PBEsol run on cubic barium tin oxide (BaSnO3) (Pm-3m) finished: lowest optical-branch frequency at the BZ center (negative for an imaginary mode) = 125.0 1/cm, directionally averaged linear coefficient of thermal expansion (CTE) at 300 K = 9.866 ×10⁻⁶ K⁻¹, Grüneisen parameter at 300 K = 1.826, Cp (300 K) = 106.15 J/(mol K), S(298.15 K) = 126.40 J/(mol K); vs measured: linear thermal expansion coefficient 9.3 10⁻⁶/K (cubic, ceramic, 273 to 593 K)
a learned potential, harmonic, at constant volume, on a structure that the potential relaxed and DFT didn't run on Li2CdSiS4 (Pmn21) finished: lattice specific heat Cv at 298 K (harmonic phonons, ML potential) = 167.2 J/(mol K)
PBEsol, quasi-harmonic to first order, at constant pressure, with the electrons' part, if any run on tetragonal calcium zinc silicide (CaZn2Si2) (I4/mmm) finished: Cp at 300 K (PBEsol) = 118.0 J/(mol K)
PBEsol run on WC-type tantalum monocarbide (TaC) finished: lowest optical-branch frequency at the BZ center (negative for an imaginary mode) = 505.2 1/cm, directionally averaged linear coefficient of thermal expansion (CTE) at 300 K = 6.428 ×10⁻⁶ K⁻¹, linear thermal expansion coefficient perpendicular to the c axis at 300 K = 6.146 ×10⁻⁶ K⁻¹, linear thermal expansion coefficient parallel to the c axis at 300 K = 6.994 ×10⁻⁶ K⁻¹, Grüneisen parameter at 300 K = 2.013, Cp (300 K) = 40.76 J/(mol K); vs measured: TaC (Fm-3m): linear thermal expansion coefficient 6.7 10⁻⁶/K (ceramic, mean up to this temperature), heat capacity 36.4 J/(mol K); TaC (cubic, Fm-3m): linear thermal expansion coefficient 6.7 10⁻⁶/K; TaC (fcc, Fm-3m): linear thermal expansion coefficient 6.3 10⁻⁶/K